barytocalcite BaCa(CO3)2, electrons as charge carriers by HSE06 with spin–orbit coupling => thermopower S with 1e+18 carriers/cm³ at 900 K -752 μV K⁻¹, thermopower S with 1e+19 carriers/cm³ at 900 K -553 μV K⁻¹, thermopower S with 1e+20 carriers/cm³ at 900 K -355 μV K⁻¹, thermopower S with 1e+21 carriers/cm³ at 900 K -163 μV K⁻¹
HgCd2O3 [R-3m], electrons as charge carriers by r²SCAN with spin–orbit coupling (remark: The undoped crystal's own electrons and holes change the coefficient by 10 μV/K or more up to 10¹⁸ per cm³ at 600 K and up to 10¹⁹ at 900 K, and the second set's often at heavier doping and lower temperature too. Those values hang on the gap, and on giving electrons and holes the same relaxation time. r2SCAN usually makes a gap too narrow. HSE06 gives these bands a gap of 1.35 eV) => thermopower S with 1e+18 carriers/cm³ at 900 K -138 μV K⁻¹, thermopower S with 1e+19 carriers/cm³ at 900 K -180 μV K⁻¹, thermopower S with 1e+20 carriers/cm³ at 900 K -93 μV K⁻¹